formula & symmetry & case & functional & remark & net magnetic moment μ [μB per atom] \\
\hline
orthorhombic Zr$_{2}$Co$_{2}$Ag & Immm & - & r2SCAN & - & 0.2 \\
Fe5Ga2Ge & I4/mmm & - & PBEsol & - & 0.3 \\
monoclinic Sr$_{2}$CoGe$_{2}$ & C2/m & - & r2SCAN & - & 0.0 \\
tetragonal Sc$_{4}$RuCo & P4/mmm & (001)-plane biaxial strain: +0.5% & r2SCAN & - & 0.2 \\
rhombohedral GeAs$_{2}$Te$_{4}$ & R-3m & - & r²SCAN+rVV10 & - & 0.0 \\
Li5NiSi2O8 & C2 & - & r²SCAN+U & - & 0.2 \\
Cr2GeC MAX phase & P63/mmc & - & HSE06+D3 & in its own antiferromagnetic order & 0.0 \\
trigonal Mg$_{2}$HfGe$_{5}$Se$_{12}$ & P312 & - & r2SCAN & - & 0.0 \\
cubic CaCu$_{3}$O$_{4}$ & Pm-3n & - & r²SCAN+U & - & 0.0 \\
hexagonal TlCu(CO$_{3}$)(OH) & P6$_{3}$/m & - & r²SCAN+U+rVV10 & - & 0.1 \\
trigonal Ta$_{2}$MoO$_{6}$ & P-31m & - & r²SCAN+U & - & 0.0 \\
tetragonal UCoP$_{2}$ & P4/nmm & +3% [001] uniaxial strain, lateral dimensions fixed & HSE06 & - & 0.8 \\
tetragonal AcS$_{2}$ & P4/mbm & - & r2SCAN & - & 0.0 \\
orthorhombic ZrTi$_{2}$Ge & Cmcm & - & r2SCAN & - & 0.0 \\
triclinic CdC$_{2}$O$_{2}$N$_{2}$H$_{6}$I$_{2}$ & P-1 & - & r²SCAN+rVV10 & - & 0.0 \\
tetragonal LiBeN & P4/nmm & - & r²SCAN+rVV10 & - & 0.0 \\